Simulation summary

When cubic Li-Mo-Zn compound LiMoZn6 (No. 225) is calculated with PBEsol, at 300 K with vibrations, the atomic volume at 300 K with phonon contributions (PBEsol) is 14.03 Å³/atom.